We ran r²SCAN on La$_2$AlSi$_3$ (space group Imm2, orthorhombic) and found that its volume of the unit cell is 268.9 Å³ and its number of formula units Z is 2.
We ran PBE on CsRbClBr (space group P4/mmm, tetragonal) and found that its cell volume V (4 atoms) is 176.1 Å³ and its volume per atom is 44.03 Å³.
We ran r²SCAN on Nb$_5$MoC$_3$N$_3$ (space group P3m1, trigonal) and found that its cell volume V is 129.0 Å³ and its number of atoms in the cell is 12.
When Nb$_3$Ni (space group Pm$\bar{3}$n, cubic) is calculated with PBEsol, the cell volume V (8 atoms) is 127.0 Å³.